- Fr2AgBiBr2Cl4 (I4/mmm): r2SCAN meta-GGA hole eff. mass (directional harmonic avg.) 0.397 m_0, maximum phonon frequency at Γ (simulation cell) 248.1 cm-1
- Ba3Ta6Si4O26 (P-62m): r2SCAN meta-GGA (remark: signs depend on the cell's orientation) piezoelectric constant d11 -3.3 pC/N
- K2TaBr6 (Fm-3m), -1.2% uniaxial strain along [110]: r2SCAN meta-GGA D_calc 4.284 g/cm³, mean distance to the closest neighbouring atom 2.804 Å, shortest K nearest-neighbour distance 3.662 Å, maximum distance from K to its first-shell neighbors 3.711 Å, mean ε_trans 0.330 %
- Ba6Rh2Au (P-31m): r2SCAN meta-GGA Bader volume averaged over Ba sites 41.8 Å³, Bader volume averaged over Rh sites 43.0 Å³, Bader volume averaged over Au sites 52.4 Å³
- Pt2CuGe (Cmcm): r2SCAN meta-GGA electron occupation of the 4p subshell per germanium atom 2.7, Ge 4p-band center vs. EF (occupied states) -4.69 eV
- K2TiCl2I4 (C2/m): r²SCAN+D3(BJ)-ATM (remark: doubtful) mean clamped-ion dielectric constant 4.663, directionally averaged long-wavelength refractive index 2.159
- Fe3Ni3Ga2 (Pmmm): r2SCAN meta-GGA Bader volume averaged over Fe sites 11.2 Å³, Bader volume averaged over Ni sites 12.1 Å³, Bader volume averaged over Ga sites 12.2 Å³
- ScFeC (C2/m): r2SCAN meta-GGA electron occupation of the 3d subshell per scandium atom 1.9, Sc 3d-band center vs. EF (occupied states) -2.60 eV, electron occupation of the 3d subshell per iron atom 6.7, Fe 3d-band center vs. EF (occupied states) -2.72 eV, electron occupation of the 2p subshell per carbon atom 3.4, C 2p-band center vs. EF (occupied states) -4.26 eV
- CsYZnSe3 (Cmcm): HSE06 hybrid DFT calculated band gap 3.0 eV; vs measured: band gap 2.29 eV (orthorhombic, single crystal, (001) face)
- LiSc2SnO (P4/mmm): r2SCAN meta-GGA unscreened Drude ħω_p 2.94 eV, lowest of the three principal unscreened plasma energies 2.83 eV, lowest plasmon excitation energy 8.62 eV, solar absorptance of an opaque sample 59 %, T_lum (film thickness 10 nm) 36 %, bandwidth of hyperbolic dispersion 0.00 eV
- BaLa2NiO5 (Immm): r²SCAN+U total magnetic moment per atom 0.0 Bohr magnetons per atom
- VMo2CoP4 (P-3m1): r²SCAN + SOC orbital moment μL of V for spins parallel to the a axis -0.005 Bohr magnetons
- wurtzite ZnO, Ag–Cl defect pair (AgZn–ClO): HSE06 hybrid DFT ε(+/0) − Ev 0.74 eV, Ec − ε(+/0) 1.79 eV
- Pd6AlSb2 (P-62m): r2SCAN meta-GGA magnitude of the Sb quadrupole coupling constant 180 MHz, highest pure quadrupole resonance frequency of antimony 54.1 MHz
- CaAl2Si2O8 (P-3): DFT-LDA mean clamped-ion dielectric constant 2.669, directionally averaged long-wavelength refractive index 1.634, extraordinary minus ordinary refractive index 0.009; vs measured: CaAl2Si2O8 (anorthite, P-1): size of the birefringence 0.013 (at 589 nm, approximate value); CaAl2Si2O8 (anorthite, triclinic, P-1): refractive index 1.58 (at 589 nm)
- Li2Mn2GeO5 (Pnma): HSE06 hybrid DFT calculated band gap 2.5 eV
- Bi3O3(AsO4) (R3m): r2SCAN meta-GGA (remark: signs depend on the cell's orientation) r33 Pockels coefficient 10.9 pm/V, r51 Pockels coefficient 6.23 pm/V, r13 Pockels coefficient 5.74 pm/V, r22 Pockels coefficient 1.09 pm/V
- Au3Bi4 (C2/m): r²SCAN+rVV10 Bader volume averaged over Au sites 23.6 Å³, Bader volume averaged over Bi sites 28.7 Å³
- CaIrBi2 (P4/nmm): r²SCAN+rVV10 Fermi-level density of states 0.46 per eV per atom
- Sc2MnCo3 (P63/mmc): r2SCAN meta-GGA spectral reflectance R(λ) at 450 nm 55 %, spectral reflectance R(λ) at 550 nm 57 %, spectral reflectance R(λ) at 633 nm 58 %, spectral reflectance R(λ) at 650 nm 58 %
- La2PtAu2 (C2/m): r2SCAN meta-GGA lightness (L*) 71, a* value 3, CIELAB yellow-blue coordinate b* 6, C* value in CIELAB color space 7
- TiAuB (P-3m1): PBEsol+DMFT maximum PM-phase persistent d-shell moment 0.077 Bohr magnetons, largest instantaneous d-shell moment m_inst 1.580 Bohr magnetons, quasiparticle mass enhancement 1.109
- RuTlOCl4, neutral Cl monovacancy (VCl) in a sheet, 28-atom cell, from the pure elements: DFT-LDA (remark: doubtful: it includes the strain energy of another functional's geometry) E_f 2.0 eV
- Sc2ZrNi4Si4 (Immm): r2SCAN meta-GGA scandium 3d density of states at the Fermi energy per eV per scandium atom 0.51, zirconium 4d density of states at the Fermi energy per eV per zirconium atom 0.94, nickel 3d density of states at the Fermi energy per eV per nickel atom 0.57, silicon 3p density of states at the Fermi energy per eV per silicon atom 0.27